* Au4Ga3Sb (space group #139), using the Au4Sn3Sb cell parameters: DFT-PBEsol density of states N(E) averaged over approximately E_F ± 0.2 eV 0.426 states/eV per atom
* C18H17N3OS (space group #2): r²SCAN+rVV10 hull distance 183 meV per atom, cohesive energy 5.04 eV atom⁻¹, theoretical density 1.45 g/cm³
* LiKSO4 (space group #82), using the LiAgSO4 cell parameters: HSE06+BSE binding energy of the lowest zero-momentum exciton 1.687 eV, real part of the complex refractive index at 589 nm with excitonic effects 1.551 [experiment: unstrained LiKSO4 (P63): refractive index 1.4762 (single crystal, at 486 nm, along c)]
* Ta3V3Ir2 (space group #155): DFT-r2SCAN magnitude of the V quadrupole coupling constant 1.01 MHz, highest-frequency V NQR line 0.217 MHz
* MgIn8Ga6 (space group R-3): DFT-r2SCAN free-carrier plasma frequency 5.65 eV, root mean square (RMS) electron velocity on the Fermi surface 8.58 ×10⁵ m/s, ρλ 14.2 ×10⁻¹⁶ Ω m², smallest intraband plasma frequency 5.64 eV, maximum plasma frequency 5.68 eV, ρ × λ (best axis) 13.6 ×10⁻¹⁶ Ω m²
* Mg2CoSn (space group P63/mmc): SevenNet-0 (machine-learned potential) bulk modulus B 90 GPa
* rhombohedral germanium telluride, Rh_Ge center, Δμ at the growth limit of lowest defect ΔH_f: r²SCAN+rVV10 with HSE06 band edges (remark: further charges may be stable) defect formation energy of the 0 charge state for E_F at the valence band edge 1.85 eV, defect formation energy of the -1 charge state for E_F at the valence band edge 2.18 eV, defect formation energy of the -2 charge state for E_F at the valence band edge 2.38 eV, defect formation energy of the -3 charge state for E_F at the valence band edge 2.59 eV
* KNa2GaO3 (space group #62): DFT-r2SCAN shear modulus μ 37.4 GPa, elastic modulus (E) 93.7 GPa, Poisson's ratio ν 0.25, theoretical density 3.34 g/cm³, bulk modulus −V(∂P/∂V) 62.5 GPa, universal anisotropy index A^U 0.07